First-principles data

compound, space group, method, remark, result
Zr2V2CN3, Cmmm, optPBE-vdW, -, volume of the conventional unit cell (16 atoms) 175.4 Å³
Br4Cs6O, "R-3c, no. 167", LDA, -, "volume of the conventional unit cell (hexagonal axes, 66 atoms) 2520 Å³; volume per atom 38.18 Å³"
MoO5V, "P4/n, no. 85", r2SCAN, -, volume of the conventional unit cell 188.3 Å³; number of atoms in the cell 14
Cd2CuInS4, "I-42m, no. 121", vdW-DF3-opt1, -, volume of the conventional unit cell 365.6 Å³; number of atoms in the cell 16; volume per atom 22.85 Å³
PbS2Zn, "Cm, no. 8", PBEsol, -, volume of the conventional unit cell 193.9 Å³; number of formula units Z 2; volume per atom 24.23 Å³
Fe2InRe, "Cmcm, no. 63", r2SCAN, -, volume of the conventional unit cell 1029 Å³; number of atoms in the cell 64; volume per atom 16.08 Å³
InScTe2, "P-3m1, no. 164", SCAN, -, volume of the conventional unit cell 125.9 Å³; number of atoms in the cell 4
BiNi3O6, "R-3m, no. 166", r2SCAN+U+rVV10, -, "volume of the conventional unit cell (hexagonal axes, Z = 3) 298.8 Å³; volume per atom 9.960 Å³"
Ge8Mg2Ni9, "P-31m, no. 162", r2SCAN, -, volume of the conventional unit cell 253.3 Å³; number of formula units Z 1
Li5Cr2RuO8, C2, r2SCAN, -, volume of the conventional unit cell 545.3 Å³; number of formula units Z 4; volume per atom 8.520 Å³
Al2Si4O10(O2), P-1, r2SCAN+rVV10, -, volume of the conventional unit cell (Z = 1) 215.1 Å³
LiMn2FeO4, Pmn21, r2SCAN+U, -, volume of the conventional unit cell 194.7 Å³; number of formula units Z 2; volume per atom 12.17 Å³
body-centered cubic Rh, -, MEAM (force field), -, volume of the conventional unit cell (2 atoms) 28.76 Å³
VRh3, P63/mmc, r2SCAN, -, volume of the conventional unit cell 107.7 Å³; number of formula units Z 2
Au4TeSe5, I4/m, PBEsol, -, volume of the conventional unit cell 413.5 Å³; number of formula units Z 2
B6Cu9O22Ti2, "P-1, no. 2", r2SCAN+U, -, volume of the conventional unit cell 854.1 Å³; number of atoms in the cell 78
IrMn2Si, "F-43m, no. 216", r2SCAN, doubtful, volume of the conventional unit cell (16 atoms) 216.3 Å³
ScSbSe3, Fdd2, r2SCAN+rVV10, -, volume of the conventional unit cell 2186 Å³; number of atoms in the cell 80
Mg2Ir3Ga, P-3m1, r2SCAN, -, volume of the conventional unit cell 85.56 Å³; number of atoms in the cell 6
8H-SZn, -, r2SCAN, -, volume of the conventional unit cell 312.8 Å³; number of atoms in the cell 16
AlCu3IrNi3, "R3m, no. 160", PET-OMat-S (machine-learned potential), -, "volume of the conventional unit cell (hexagonal axes, Z = 3) 288.1 Å³"
CsRb4CuSb2, R-3m, r2SCAN+rVV10, -, "volume of the conventional unit cell (hexagonal axes, 24 atoms) 946.8 Å³"
LiNaRaSnTe4, "I-4, no. 82", PBEsol, -, volume of the conventional unit cell (Z = 2) 556.0 Å³
CrCuAl, I4mm, LAK, not the ground state; doubtful, volume of the conventional unit cell (6 atoms) 76.72 Å³